Simulation summary

[r2SCAN+rVV10] C4H10BClN2O [No. 2]: bulk modulus = 12 GPa